Task: estimate the DFT (PBEsol) result for NaLi3Be2S4 in No. 8 (at 8 GPa).
Answer: lowest ω_opt(Γ) (< 0 if imaginary) 150.2 cm⁻¹

Q: What does r2SCAN+rVV10 give for Ca2SbF in No. 64?
A: The CBM effective mass is 1.00 m_e.

Task: estimate the r2SCAN shifted to the HSE06 gap result for Li3Sc2TiS6 in C2/m.
Answer: refractive index at 589 nm nearly normal to the ab plane 2.43, real part of the refractive index at 589 nm with the electric field 6° off the a axis 2.71 and RI at 589 nm (along b) 2.76

Task: estimate the r2SCAN meta-GGA result for ε1-Cu3Ge in Pmmn (-1.5% uniaxial strain along [001]).
Answer: near-Fermi-level density of states (DOS, window half-width ≈ 0.2 eV) 0.255 states/eV per atom, strain energy E_s 0.887 meV atom⁻¹ and longitudinal stress in uniaxial tension (+) or compression (−) -1.710 GPa

Task: estimate the r2SCAN+rVV10 result for GeSe in R-3m (at 600 K).
Answer: median phonon MFP for thermal transport 14 nm, v_median of heat-carrying phonons 2.0 km s⁻¹ and τ_median of heat-conducting phonons 5.9 ps

Q: What does r2SCAN meta-GGA give for La2Ga3Ge in Fmmm?
A: The ħω_p (intraband, unscreened) is 3.38 eV, the smallest eigenvalue of the unscreened plasma frequency tensor is 2.92 eV, the energy of the lowest-lying plasmon is 13.26 eV, the −ε′/ε″ (633 nm) is 0.27, the solar-weighted absorptance of an optically thick sample is 48 % and the luminous transmittance T_lum for a 10 nm thin film is 32 %.

Q: What does r2SCAN meta-GGA give for skutterudite CoAs3 in No. 204?
A: The magnitude of e²qQ/h at the As site is 105 MHz and the highest pure quadrupole resonance frequency of arsenic is 56.0 MHz.

Q: What does r2SCAN with HSE06 band edges give for a Va_Ca center in BaCa2MgSi2O8 in No. 147 (in the growth that favours it most)?
A: The defect formation energy E^f for a mid-gap Fermi level is -0.35 eV.

Q: What does r2SCAN+rVV10 with HSE06 band edges give for a K_Ba center in BaGeSiS4 in No. 11 (in the growth that favours it most) (remark: further charges may be stable)?
A: The defect formation energy E^f for a mid-gap Fermi level is 0.03 eV.

Task: estimate the r2SCAN meta-GGA result for Pd5Au6Zn in No. 71.
Answer: Fermi-level DOS projected onto Pd 4d orbitals (per eV per Pd atom) 0.29, Fermi-level DOS projected onto Au 5d orbitals (per eV per Au atom) 0.11 and Fermi-level DOS projected onto Zn 3d orbitals (per eV per Zn atom) 0.003

Task: estimate the r2SCAN+rVV10 result for Pb2HgO2I2 in No. 12.
Answer: highest phonon frequency ω_max 547 cm⁻¹, highest zone-centre LO frequency 540 cm⁻¹, ⟨ω_ph⟩ 153 cm⁻¹, θ_D (from mean phonon frequency) 294 K, largest gap in the phonon spectrum 82 cm⁻¹ and vibrational energy at 0 K 28.5 meV atom⁻¹

Q: What does r2SCAN meta-GGA give for a LiPb3SiS4Br3(12-30) slab in No. 173 (remark: perhaps lowered by a distortion)?
A: The specific surface energy is 0.27 J/m^2.